Crystal & Symmetry & Functional & Bulk modulus [GPa] \\
\hline
AlBaGeH & P3m1, #156 & r²SCAN & 51 \\
RuCuGa2 & Fm-3m & LDA & 189 \\
PdRhTi$_2$ & P4/mmm, #123 & r²SCAN & 185 \\
copper(III) oxide & R$\bar{3}$c, #167 & r²SCAN & 209 \\
V$_2$In$_2$O$_7$ & Fd$\bar{3}$m, #227 & r2SCAN+U+rVV10 & 221 \\
CsNaSe & P-6m2 & HSE & 17 \\
Ti$_3$O & Cmmm, #65 & r²SCAN & 157 \\
AuIr$_3$ & R$\bar{3}$m, #166 & r²SCAN & 296 \\
NaMgBi & F-43m & AM05 & 28 \\
AlNi$_4$Hg$_2$LiO$_8$ & P2/m, #10 & r2SCAN+U & 154 \\
HfGeS$_3$ & Pnma, #62 & r2SCAN+rVV10 & 28 \\
TiW2C3 & P63/mmc & r²SCAN & 356 \\